First-principles data

Q: What does r²SCAN+rVV10 give for trigonal magnesium bismuthide?
A: The unit cell volume is 137.9 Å³ and the number of formula units Z is 1.

Q: What does MACE-MPA-0+D3(BJ) (machine-learned potential) give for Li2NbO6Ta (C2, monoclinic)?
A: The unit cell volume is 239.2 Å³ and the number of atoms in the cell is 20.

Q: What does r2SCAN meta-GGA give for B2C6Ca (Cmmm, orthorhombic)?
A: The unit cell volume is 207.0 Å³ and the number of atoms in the cell is 18.

Task: estimate the r2SCAN meta-GGA result for Ga4HfSb4ScZr2 (Imm2, orthorhombic).
Answer: unit cell volume (24 atoms) 522.7 Å³

Task: estimate the r²SCAN+rVV10 result for C12H16Cl4CuN2 (C2/c, monoclinic).
Answer: unit cell volume (140 atoms) 1544 Å³

Task: estimate the vdW-DF3-opt1 result for BiS2 (C2/c).
Answer: unit cell volume (24 atoms) 591.7 Å³

Task: estimate the SevenNet-l3i5 (machine-learned potential) result for Na4NbSe6Ta3Te2 (Cm, monoclinic).
Answer: unit cell volume 706.1 Å³ and number of formula units Z 2

Task: estimate the r2SCAN meta-GGA result for Al2Ti4Zn3 (C2/m, monoclinic).
Answer: unit cell volume (18 atoms) 283.1 Å³

Task: estimate the r²SCAN+U+rVV10 result for BrCl2IMn2 (R3m, rhombohedral).
Answer: unit cell volume (hexagonal axes) 477.9 Å³, number of formula units Z 3 and volume per atom 26.55 Å³

Task: estimate the TPSS result for C2NbTaTi2 (P3m1, trigonal).
Answer: unit cell volume 80.63 Å³ and number of formula units Z 1

Q: What does MACE-MPA-0 (machine-learned potential) give for NbO5Ta (P2/m, monoclinic) (remark: doubtful: it relaxed to a cell whose proportions differ from the given one's by over 8%)?
A: The unit cell volume (Z = 2) is 245.1 Å³.

Task: estimate the r2SCAN meta-GGA result for GaOTi3 (Cmcm, orthorhombic).
Answer: unit cell volume (Z = 4) 269.6 Å³ and volume per atom 13.48 Å³

Task: estimate the DFT (PBE) result for NiGe (nickel germanide) (Pmmn, orthorhombic).
Answer: unit cell volume 53.46 Å³ and number of atoms in the cell 4

Q: What does SevenNet-l3i5 (machine-learned potential) give for MgTe5Zn4 (R3m, rhombohedral)?
A: The unit cell volume (hexagonal axes) is 916.1 Å³, the number of formula units Z is 3 and the volume per atom is 30.54 Å³.

Q: What does r2SCAN meta-GGA give for TlHCO2 (Pnna)?
A: The unit cell volume is 311.4 Å³ and the number of formula units Z is 4.

Q: What does HSE06+D3 give for PbO (P4/ncc)?
A: The unit cell volume (40 atoms) is 862.8 Å³.

Q: What does PET-MAD-S 1.6 (machine-learned potential) give for AlAs2Ga6InSb6 (Imm2, orthorhombic)?
A: The unit cell volume is 903.7 Å³ and the number of formula units Z is 2.

Q: What does r²SCAN+rVV10 give for I8Na6Pb (Fm-3m, cubic)?
A: The unit cell volume is 2096 Å³ and the number of atoms in the cell is 60.

Q: What does PET-OMat-S (machine-learned potential) give for InBi (indium bismuthide) (Pmmn, orthorhombic)?
A: The unit cell volume is 121.6 Å³ and the number of formula units Z is 2.

Q: What does r2SCAN meta-GGA give for LaBO3 (lanthanum borate) (R-3c, rhombohedral)?
A: The unit cell volume (hexagonal axes, Z = 6) is 419.4 Å³.

Task: estimate the PET-OMat-S (machine-learned potential) result for GeHf3Si2Ta3 (P-62m, hexagonal).
Answer: unit cell volume 161.3 Å³ and number of atoms in the cell 9

Task: estimate the PET-OMAD-S (machine-learned potential) result for Pb5S4Te (C2/m, monoclinic).
Answer: unit cell volume 543.6 Å³, number of formula units Z 2 and volume per atom 27.18 Å³

Task: estimate the r2SCAN meta-GGA result for rutile vanadium dioxide (P4_2/mnm, tetragonal).
Answer: unit cell volume 58.58 Å³ and number of atoms in the cell 6

Task: estimate the DFT (PBE) result for D024 TiPt3 (P63/mmc).
Answer: unit cell volume (Z = 4) 246.2 Å³